We ran r2SCAN+rVV10 on Eu3P2S8 (R-3c) and found that its μ_0M_s is 0.77 T.
We ran r2SCAN meta-GGA on NpScLi2S4 (P2/m) and found that its μ_0M_s is 0.29 T and its spin polarisation at the Fermi level is 100 %.
When FeNi2Pd9 (P4/mmm) is calculated with r2SCAN meta-GGA, the μ_0M_s is 0.59 T and the spin polarisation at the Fermi level is -70 %.
When Tl3NpCl6 (P21/c) is calculated with r2SCAN+U, the μ_0M_s is 0.14 T.
We ran r2SCAN meta-GGA on OsTl3Cs2O6 (C2/m) and found that its μ_0M_s is 0.047 T and its spin polarisation at the Fermi level is 100 %.
When TiLuF6 (Immm) is calculated with r2SCAN+U, the μ_0M_s is 0.084 T.
When Zr11Co4Cu9 (Cmmm) is calculated with r2SCAN meta-GGA, the μ_0M_s is 0.11 T and the spin polarisation at the Fermi level is 4 %.
When CaLa2Zn (P4mm) is calculated with r2SCAN meta-GGA, the μ_0M_s is 0.064 T and the spin polarisation at the Fermi level is -21 %.
When Pd15CoFe4 (P4/mmm) is calculated with r2SCAN meta-GGA, the μ_0M_s is 0.85 T and the spin polarisation at the Fermi level is -47 %.
We ran r2SCAN+U on CoMnPtO6 (P-31c) and found that its μ_0M_s is 0.27 T and its spin polarisation at the Fermi level is 99 %.
We ran r2SCAN meta-GGA on Cu4MnSc (F-43m) and found that its μ_0M_s is 0.63 T and its spin polarisation at the Fermi level is -40 %.
When Pt9Fe2Mn (P4/mmm) is calculated with r2SCAN meta-GGA, the μ_0M_s is 0.94 T and the spin polarisation at the Fermi level is -4 %.
When Zr3Fe2Ir (P4/mmm) is calculated with r2SCAN meta-GGA, the μ_0M_s is 0.14 T and the spin polarisation at the Fermi level is 5 %.
We ran r2SCAN meta-GGA on Mo2Fe3Ge (R-3m) and found that its μ_0M_s is 1.14 T and its spin polarisation at the Fermi level is 25 %.
We ran r2SCAN meta-GGA on CrMnFeGa (I-4m2) and found that its μ_0M_s is 0.48 T and its spin polarisation at the Fermi level is -41 %.
When KSiF6 (R-3m) is calculated with r2SCAN meta-GGA, the μ_0M_s is 0.11 T and the spin polarisation at the Fermi level is -100 %.
When GdLa5N6 (P1) is calculated with r2SCAN meta-GGA, the μ_0M_s is 0.37 T.
When KLi4Ag3F12 (Im-3) is calculated with r2SCAN meta-GGA, the μ_0M_s is 0.10 T and the spin polarisation at the Fermi level is 100 %.
We ran r2SCAN meta-GGA on FeTaZr2 (P4mm) and found that its μ_0M_s is 0.21 T and its spin polarisation at the Fermi level is -17 %.
We ran r2SCAN+U+rVV10 on CsBe2MnCl8 (P-1) and found that its μ_0M_s is 0.17 T.
We ran r2SCAN meta-GGA on ZnIrNi2 (Pmm2) and found that its μ_0M_s is 0.052 T and its spin polarisation at the Fermi level is -5 %.
We ran r2SCAN+U on Am4Mn3NiO12 (P-1) and found that its μ_0M_s is 0.55 T.
We ran r2SCAN meta-GGA on Co4Ni4Pd (I4/mmm) and found that its μ_0M_s is 1.22 T, its magnitude of the spin polarization at the Fermi level is 71 % and its ferromagnetic stabilization energy relative to the lowest competing magnetic order is 101.8 meV per magnetic atom.
We ran r2SCAN+U on NpCoBaO5 (C2/c) and found that its μ_0M_s is 0.36 T.